Calculated properties

Formula & Space group & Case & Functional & Result & experiment \\
\hline
Mg3OsO6 & R-3, rhombohedral & - & r²SCAN & crystallographic density Dx 5.52 g/cc; E_hull (compound itself excluded from the hull) 23 meV per atom; cohesive energy 5.24 eV atom⁻¹; DOS(EF) 0.32 per eV per atom & - \\
Y2FeCo2 & Immm, orthorhombic & - & r²SCAN & crystallographic density Dx 6.46 g/cc & - \\
Ti2GeWN6 & P2_1/c, monoclinic & - & r²SCAN & crystallographic density Dx 6.20 g/cc; cohesive energy 5.85 eV atom⁻¹ & - \\
MnCr2VTe6 & R3, rhombohedral & - & r²SCAN+rVV10 & crystallographic density Dx 6.38 g/cc & - \\
Zn3Ge3N4 & P1, triclinic & - & r²SCAN & crystallographic density Dx 6.04 g/cc; E_hull (compound itself excluded from the hull) 56 meV per atom; cohesive energy 3.73 eV atom⁻¹; DOS(EF) 0.03 per eV per atom & - \\
Ni5SiBi & I4/mmm & - & r²SCAN & crystallographic density Dx 9.97 g/cc; E_hull (compound itself excluded from the hull) 81 meV per atom; cohesive energy 4.48 eV atom⁻¹; DOS(EF) 0.53 per eV per atom & - \\
LaCoSb2 & P4/nmm, tetragonal & - & r²SCAN+rVV10 & crystallographic density Dx 7.51 g/cc; E_hull (compound itself excluded from the hull) 71 meV per atom; DOS(EF) 0.41 per eV per atom & - \\
GaSe2 & Pnnm, orthorhombic & - & vdW-DF-cx & crystallographic density Dx 5.06 g/cc; E_hull (compound itself excluded from the hull) 68 meV per atom & - \\
MgNb2O6 & C2/m & - & r²SCAN & crystallographic density Dx 4.556 g/cc; mean nearest-neighbour distance 1.872 Å; unit-cell parameter a 9.841 Å; b 3.745 Å; c lattice constant 6.686 Å; angle β between the conventional lattice vectors a and c 115.1 degrees & MgNb2O6 (magnocolumbite, Pbcn): density = 4.99 g/cm³ \\
Sr7Bi2S10 & C2, monoclinic & without spin polarization & r²SCAN+rVV10 & crystallographic density Dx 4.23 g/cc; cohesive energy 4.49 eV atom⁻¹ & - \\
Ba2YbCu3O7 & Pmmm, orthorhombic & - & r²SCAN & crystallographic density Dx 7.32 g/cc & - \\
Zr2Mn2In & Cmmm, orthorhombic & - & r²SCAN & crystallographic density Dx 6.87 g/cc & - \\